First-principles data

Within DFT (r2SCAN), Cu₄Ni₂La in I4/mmm, tetragonal is found to have a unscreened plasma energy of free electrons of 4.02 eV, a least unscreened plasma energy over polarisations of 3.26 eV, a lowest plasmon of 11.63 eV, a plasmonic quality −ε1/ε2 at 633 nm of 0.13, a sunlight absorbed by an opaque piece of 39 % and a daylight through a 10 nm film of 27 %.

TaTi₂ in P1̄, triclinic was studied in DFT (r2SCAN), where its nearest neighbours (Ti–Ti) equals 2.72 Å and its nearest neighbours (Ta–Ta) equals 2.79 Å.

Within r2SCAN+rVV10, Y₂Si₂O₇(111) covered by Rh(001) (remark: this method failed a lab check: a work of adhesion's change between two substrates) is found to have a work of separation of 1.13 J/m², a work of adhesion (at most twice the metal's surface energy) of 1.13 J/m² and a contact angle of 129 degrees.

Within DFT (r2SCAN), bismuth tetroxide in C2/c, monoclinic is found to have a shortest distance from Bi to its first shell of neighbours of 2.091 Å and a longest distance from Bi to its first shell of neighbours of 2.316 Å.

Within r2SCAN+rVV10, MnSb₄S₇ in C2/m, monoclinic is found to have an elastic constant (C46) of -1.9 GPa.

Experimentally, CdO (Fm-3m) has an optical gap of 2.3 eV (direct). wurtzite CdO in P63mc was studied in rev-vdW-DF2, where its computed band gap equals 0.00 eV.

ZrAuAl in Pnma was studied in DFT (r2SCAN), where its magnetisation equals 0.11 T and its spin polarisation at Fermi level equals 20 %.

Within DFT (r2SCAN), MoSc₅N₆ in C2/m, monoclinic is found to have a bulk modulus of 222 GPa.

calcium ferrate(IV) in Pnma, orthorhombic was studied in r2SCAN+U, where its log moment slope with log volume equals 0.23 and its hydrostatic bulk modulus equals 171 GPa.

SrCa2WN4 in Pbca was studied in DFT (r2SCAN) (remark: without LO-TO splitting), where its highest zone-center phonon equals 927 cm-1.

Within r2SCAN+rVV10, C5H8BrIN2OS in P-1 is found to have a bulk modulus of 13 GPa.

CuNiTaSi₂ in I4̄m2, tetragonal was studied in AM05, where its density of states within about 0.2 eV of the Fermi level equals 0.214 states/eV per atom.

In₂LaLiBr₆ in P2₁/c, monoclinic was studied in r2SCAN+rVV10, where its mean Bader charge (Li) equals 0.92 e, its mean Bader charge (La) equals 2.00 e, its mean Bader charge (In) equals 0.75 e and its mean Bader charge (Br) equals -0.74 e.

EuLiPSe₄ in Ama2, orthorhombic was studied in r2SCAN0, where its formation energy equals -1.13 eV/atom.

Within DFT (r2SCAN), AlV₃H₃ in Pm3̄n, cubic is found to have a reflectance (450 nm) of 60 %, a reflectance (550 nm) of 63 %, a reflectance (633 nm) of 60 % and a reflectance (650 nm) of 59 %.

A bismuth antisite on the lanthanum site in Bi₃LaSe₆ in P2₁/m, monoclinic (in the growth that favours it most) was studied in r2SCAN+rVV10 with HSE06 band edges (remark: further charges may be stable), where its formation energy with Fermi level in mid gap equals 0.17 eV.

Within r2SCAN+rVV10, Cu₂SbTe₂ in P6₃/mmc, hexagonal is found to have a mean Bader basin volume (Cu) of 13.6 Å³, a mean Bader basin volume (Sb) of 22.7 Å³ and a mean Bader basin volume (Te) of 31.5 Å³.

a crystalline Pt₃Mo electrode on a-Al₂O₃, interfacial oxygen 7 nm⁻² was studied in DFT (r2SCAN) (remark: a learned potential made the glass), where its work function of the parted electrode equals 5.998 eV and its unrelaxed work of separation equals 2.282 J/m².

Mn₂Ca₂O₂SeS in Cm, monoclinic was studied in DFT (r2SCAN), where its vibrational free energy (50 K) equals 43 meV/atom, its vibrational free energy (100 K) equals 41 meV/atom, its vibrational free energy (200 K) equals 26 meV/atom, its vibrational free energy (298 K) equals 2 meV/atom, its vibrational free energy (600 K) equals -113 meV/atom and its vibrational free energy (1000 K) equals -323 meV/atom.

Cu2PdTe6 in P-31m was studied in r2SCAN+rVV10, where its elastic constant (C11) equals 120 GPa, its elastic constant (C12) equals 45.2 GPa, its elastic constant (C13) equals 54.9 GPa, its elastic constant (C33) equals 101 GPa, its elastic constant (C44) equals 20.9 GPa and its elastic constant (C15) equals 10.5 GPa.

Within hybrid DFT (HSE06), InGaB2N4 in I-42m (+1.6% biaxial strain in the (110) plane, other dimensions held) is found to have a computed band gap of 2.99 eV.

F-43m AlAs(100) on Pnnm In4Se3(010) was studied in r2SCAN+rVV10, where its work of separation equals 0.80 J/m², its shortest distance across equals 2.38 Å and its interface dipole equals 0.39 eV.

Within r2SCAN+rVV10, C₁₄H₉BrN₂ in P2₁, monoclinic is found to have an elastic constant (C44) of 7.1 GPa, an elastic constant (C55) of 7.2 GPa, an elastic constant (C66) of 16.3 GPa, an elastic constant (C15) of 0.2 GPa, an elastic constant (C25) of 4.6 GPa and an elastic constant (C35) of -5.7 GPa.

Within DFT (r2SCAN), Ba2YCu3O7 in Pmmm is found to have a rms displacement at 298 K (Cu, a) of 0.067 Å, a rms displacement at 298 K (Cu, b) of 0.062 Å, a rms displacement at 298 K (Cu, c) of 0.087 Å, a rms displacement at 298 K (O, a) of 0.096 Å, a rms displacement at 298 K (O, b) of 0.081 Å and a rms displacement at 298 K (O, c) of 0.099 Å.

Within DFT (r2SCAN), Ga₃PdMg₄ in Pmm2, orthorhombic is found to have a states at the Fermi level of 0.30 per eV per atom.

F on O's site in epsilon-Ag2V4O11 in C2/m (site 4i at 0.18 0 0.02, in equilibrium with the phases into which the crystal would decompose) was studied in r2SCAN with HSE06 band edges (remark: further charges may be stable), where its formation energy with Fermi level at valence band top (charge +1) equals -1.29 eV and its formation energy with Fermi level at valence band top (charge -1) equals 2.65 eV.

Within HSE06 with spin-orbit coupling, BiSbAsTe₃SI in R3m, rhombohedral is found to have a band gap with spin-orbit coupling in HSE06 of 0.00 eV.

Within r2SCAN+rVV10 with HSE06 band edges, the 2D heterostructure WTeSe/PtSSe (remark: this method failed a lab check: barrier for holes) is found to have a hole barrier from the lower sheet into the upper of -0.610 eV.

WY₃B₇ in Cmcm, orthorhombic was studied in DFT (r2SCAN), where its field gradient Vzz (W) equals 22.4 ×10²¹ V/m² and its field gradient's asymmetry (W) equals 0.13.

NpCa₂Rb₂O₆ in C2/m, monoclinic was studied in DFT (r2SCAN), where its magnetisation equals 0.058 T.

W₂P₃ in C2/m, monoclinic was studied in DFT (r2SCAN), where its formation energy equals -0.40 eV/atom.

A hafnium self-interstitial in ordered Hf₀.₇₅Ti₀.₂₅O₂ in I4̄2m, tetragonal was studied in r2SCAN with HSE06 band edges (remark: further charges may be stable), where its unpaired electrons (charge +4) equals 0.00, its unpaired electrons (charge +3) equals 1 and its unpaired electrons (charge +2) equals 0.00.